Simulation summary

1. ScMnCoRu (F-43m): r2SCAN meta-GGA unit cell volume (16 atoms) 232.0 Å³
2. fergusonite LaNbO4 (C2/c, No. 15): BLYP unit cell volume 359.8 Å³, number of formula units Z 4
3. D022 NbAl3 (I4/mmm): DFT (PBEsol) unit cell volume 125.3 Å³, number of atoms in the cell 8
4. LaAlO3 (I4/mcm): DFT (PBE) unit cell volume 223.7 Å³, number of formula units Z 4, volume per atom 11.19 Å³
5. LuPd2Ge2 (I4/mmm): r2SCAN meta-GGA cell volume 177.8 Å³, number of atoms in the cell 10
6. InGaAl2P4 (R3m): DFT (PBEsol) unit cell volume (hexagonal axes) 1034 Å³, number of formula units Z 6, volume per atom 21.54 Å³
7. BS3Sc4 (I4/mmm, No. 139): r2SCAN meta-GGA cell volume V 274.6 Å³, number of atoms in the cell 16
8. B2 RhY: PET-OMAD-S (machine-learned potential) cell volume V 38.61 Å³, number of atoms in the cell 2